Computed values

Crystal	Space group	Method	Result
AgAl3(BO3)4	R32	r²SCAN	states at the Fermi level per eV per atom of its element (Ag 4d) 0.41; states at the Fermi level per eV per atom of its element (Al 3p) 0.003; states at the Fermi level per eV per atom of its element (B 2p) 0.004; states at the Fermi level per eV per atom of its element (O 2p) 0.14
V3Cr7	C2/m	r²SCAN	states at the Fermi level per eV per atom of its element (V 3d) 0.97; states at the Fermi level per eV per atom of its element (Cr 3d) 0.35